Al$_3$Ga$_2$Sb$_2$As$_3$ [Cm, No. 8]
functional: HSE06 hybrid DFT
unit cell volume: 504.9 Å³
number of formula units Z: 2
volume per atom: 25.25 Å³

CdMgS$_2$ [P4/mmm, No. 123]
functional: SevenNet-l3i5 (machine-learned potential)
unit cell volume: 78.53 Å³
number of formula units Z: 1

LaTi$_2$TaO$_8$ [I$\bar{4}$m2, No. 119]
functional: r2SCAN meta-GGA
unit cell volume (24 atoms): 315.2 Å³
volume per atom: 13.13 Å³

CsZnFeTe3 [Ama2]
functional: r2SCAN+rVV10
unit cell volume: 812.4 Å³
number of formula units Z: 4
volume per atom: 33.85 Å³